Computed values

- CuCdGaS3 (Cc), temperature: 600, bands: hse06, carriers: holes, doping: 19: perturbation theory (r²SCAN) ion-clamped dielectric constant passed to AMSET 7.0